First-principles data

Crystal, Symmetry, Method, Energy of the lowest singlet exciton relative to the lowest triplet [meV], Lowest singlet exciton binding energy from the Bethe–Salpeter equation [eV], Offset above S1 of the lowest singlet exciton that is not optically dark [meV]
K3VS4, Pnma, the Bethe-Salpeter equation (on r2SCAN's bands), 203.9, 1.221, 259